NbIr2Ti6Sr7O24 [P1, no. 1] | r2SCAN (remark: the magnetic order is undecided) | magnetic moment: 1.00 μB/formula unit
Cu2SiSe3 [Cmc21, no. 36] | r2SCAN | total magnetic moment: 0.00 μB/formula unit
Ni14La2Si3 [R-3m, no. 166] | r2SCAN | total spin moment: 0.00 μB per formula unit
OsBaF6 [R-3, no. 148] | r2SCAN | net moment per formula unit: 2.0 μB
Tl3USe3 [P21/m] | r2SCAN+rVV10 | magnetic moment: 2.84 μB per formula unit
FeCoRb2O4 [C2, no. 5] | r2SCAN+U | magnetic moment per formula unit: 0.00 μB
TiBr3 (titanium tribromide) [P-1, no. 2] | PBE+D3(BJ) | magnetic moment per formula unit: 1.0 μB
TiZn2Te4 [P4/mmm, no. 123] | r2SCAN+rVV10 | total magnetic moment per formula unit: 0.72 μB
NiFeSb4 [P2/m, no. 10] | r2SCAN | total spin moment: 0.00 μB/formula unit
irarsite (IrAsS) [P213, no. 198] | r2SCAN | net moment: 0.00 μB/formula unit
RhFeZr4 [P4/mcc, no. 124] | r2SCAN | net moment per formula unit: 0.00 μB
Sn4Sc4Ba5NaK [I4mm, no. 107] | r2SCAN+rVV10 (remark: the magnetic order is undecided) | magnetic moment: 3.37 μB/formula unit